Computed values

According to HSEsol, LiYbSe2 (space group R-3m) (remark: without LO-TO splitting) has a highest zone-center phonon of 264 cm-1.
According to SevenNet-l3i5 (machine-learned potential), BaLaZn2Si2 (space group P-3m1) (-1% biaxial strain in the (0001) plane) (remark: without LO-TO splitting) has a highest zone-center phonon of 262 cm-1.